Simulation summary

r2SCAN with HSE06 band edges run on indium gallium oxide (InGa3O6) (P-1, No. 2), point defect V_In finished: unpaired electrons (charge -2) = 1, unpaired electrons (charge -3) = 0.00
r²SCAN run on intermetallic Cu5ZnAl2 (I4/mmm, No. 139) finished: resistivity times mean free path along worst axis = 9.19 ×10⁻¹⁶ Ω m²
r²SCAN run on zirconium ruthenium phosphide (ZrRuP) (Pnma, No. 62) finished: states at the Fermi level per eV per atom of its element (Zr 4d) = 0.71, states at the Fermi level per eV per atom of its element (Ru 4d) = 0.80, states at the Fermi level per eV per atom of its element (P 3p) = 0.16
r2SCAN+rVV10 run on RbNa2SbBr6 (R3, No. 146) finished: field gradient Vzz (Rb) = 1.98 ×10²¹ V/m², field gradient's asymmetry (Rb) = 0.00, quadrupole coupling size (Rb) = 6.40 MHz, highest NQR line (Rb) = 3.20 MHz, field gradient Vzz (Sb) = -2.00 ×10²¹ V/m², field gradient's asymmetry (Sb) = 0.00
r2SCAN+SOC run on HfTa3C2As2 (P3m1, No. 156), point defect Sn_As (next to 3 Hf and 3 Ta), 1 in 8 finished: density of states within about 0.4 eV of the Fermi level = 0.249 states/eV per atom
HSE run on glassy Al0.49Si0.39La0.12O1.7 (remark: a learned potential made the glass) finished: calculated gap with tail states = 5.628 eV
HSE run on gadolinium lutetium sulfide (GdLu3S6) (P21/m, No. 11) finished: electronic permittivity = 6.14, refractive index = 2.48, birefringence = 0.040, reflectance below the gap = 0.180, electronic polarisability = 33.5 Å³ per formula unit
r²SCAN run on hexagonal ReB2 (P63/mmc) finished: density = 12.68 g/cm³, energy above competing phases = -92 meV/atom, cohesive energy = 7.10 eV/atom, states at Fermi level = 0.20 per eV per atom; vs expt.: density 12.669 g/cm³ (X-ray)
GGA-PBEsol run on calcium hafnium titanium antimonide (Ca2HfTiSb4) (P21/m, No. 11), 2 + 2 superlattice finished: volume = 26.1 Å³ per atom
r²SCAN run on CoIr6Zn (C2/m) finished: elastic constant (C44) = 182 GPa, elastic constant (C55) = 146 GPa, elastic constant (C66) = 199 GPa, elastic constant (C15) = -32.2 GPa, elastic constant (C25) = -3.2 GPa, elastic constant (C35) = 40.6 GPa
r²SCAN run on MgAg4Ga3 (C2/m) finished: elastic constant (C46) = -6.0 GPa
r2SCAN+rVV10 run on tantalum niobium tungsten selenide (TaNb2WSe8) (Imm2, No. 44) finished: elastic constant (C44) = 11.4 GPa, elastic constant (C55) = 58.8 GPa, elastic constant (C66) = 11.0 GPa
GGA-PBEsol run on ScSiSe3, point defect Ge_Si in a sheet, 1 in 8 finished: substitution energy = 0.49 eV
r²SCAN run on calcium tantalum oxide (CaTa2O6) (P-31m, No. 162) finished: energy above hull = 46 meV/atom, cohesive energy = 7.14 eV/atom, density = 6.91 g/cm³, formation energy with spin-orbit coupling = -3.241 eV/atom
r2SCAN+rVV10 run on francium rubidium europium chloride (Fr2RbEuCl6) (R-3m, No. 166) finished: site moments (Eu) = 6.10 μB, site moments (Cl) = -0.03 μB
GGA-PBEsol run on calcium magnesium palladium silicide (Ca4MgPdSi2) (I4/mcm, No. 140) finished: bulk modulus = 51 GPa
vdW-DF2 run on Ag2C2N2TeS (Pmn21, No. 31) (remark: doubtful: it includes the strain energy of another functional's geometry) finished: energy of mixing from AgCNS and AgCNTe in the Pnnm structure = 12.88 meV/atom
r2SCAN+U run on Sr2V3O8(OH) (P21/m, No. 11) finished: bulk modulus = 90 GPa
r2SCAN+D3(BJ)-ATM+SOC run on SnTeS4 (C2/m, No. 12), atomically thin sheet, 2 layers finished: surface electron affinity = 5.09 eV
HSE run on glassy SiN (atomic ratio Si:N = 42.9:57.1), point defect H_N, mean over sites, Fermi level at the valence band's top, against H2 molecules and N2 molecules (remark: this method failed its lab check in oxides; a learned potential made the glass; a lower structure may be missing) finished: formation energy (charge +2) = 0.59 eV, formation energy (charge +1) = 2.55 eV, formation energy (charge 0) = 3.45 eV
r2SCAN+U and HSE06 run on double perovskite CaMnTi2O6 (P42mc, No. 105) (remark: signs depend on the cell's orientation) finished: piezoelectric strain coefficient (d15) = 4.5 pC/N, piezoelectric strain coefficient (d31) = -5.5 pC/N, piezoelectric strain coefficient (d33) = 22.9 pC/N
r2SCAN+rVV10 run on Rb2MnSe2S (P-1, No. 2) finished: electrons per atom (filled shells, S 3p) = 4.8, band centre from the valence band top (filled shells, S 3p) = -3.07 eV
HSE run on CoReO4 (Cmmm) finished: calculated least direct gap = 2.24 eV
r2SCAN+rVV10 with HSE06 band edges run on barium yttrium copper telluride (BaYCuTe3) (Cmcm, No. 63), point defect V_Te, site 8f at 0 0.36 0.56, in the growth that favours it most (remark: further charges may be stable) finished: formation energy with Fermi level at valence band top (charge +2) = 1.50 eV, formation energy with Fermi level at valence band top (charge 0) = 2.97 eV
PBEsol+DMFT run on vanadium molybdenum chromium oxide (VMo2CrO6) (R3, No. 146), at 4 GPa finished: largest lasting moment of a d shell in the paramagnet = 0.402 μB, largest instantaneous moment of a d shell = 1.839 μB, mass enhancement of the quasiparticles = 1.437
G0W0 from r2SCAN run on thallium telluride (TlTe) (Fm-3m, No. 225) finished: inelastic mean free path of electrons at 5 eV by G0W0 = 2.6 nm
r2SCAN shifted to the HSE06 gap run on lithium actinium indium oxide (Li2AcInO4) (I-42m, No. 121) finished: refractive index at long wavelengths = 1.92, electronic permittivity = 3.67, refractive index at 589 nm = 1.96, birefringence at long wavelengths = 0.047, birefringence at 589 nm = 0.052, Abbe number = 32
r²SCAN run on nickel platinum antimonide (NiPtSb) (P21/m, No. 11) finished: unscreened plasma energy of free electrons = 5.40 eV, least unscreened plasma energy over polarisations = 4.63 eV, lowest plasmon = 16.79 eV, plasmonic quality −ε1/ε2 at 633 nm = 0.02, sunlight absorbed by an opaque piece = 43 %, daylight through a 10 nm film = 26 %
DFT-LDA run on TaAgAl (Imma) finished: density of states within about 0.2 eV of the Fermi level = 0.523 states/eV per atom
r2SCAN and r2SCAN+rVV10 run on magnesium indium telluride (MgIn2Te4) (P-42m, No. 111) finished: highest polar longitudinal frequency = 275 cm-1
r2SCAN+rVV10 run on La4SiAs2 (I-42d), (211) surface, ending in 2 La over 2 La and SiAs finished: work function = 2.30 eV
r2SCAN+rVV10 run on lithium thallium thorium telluride (Li3TlTh2Te6) (C2/m, No. 12) finished: mean Bader charge (Li) = 0.91 e, mean Bader charge (Tl) = 0.40 e, mean Bader charge (Th) = 2.03 e, mean Bader charge (Te) = -1.20 e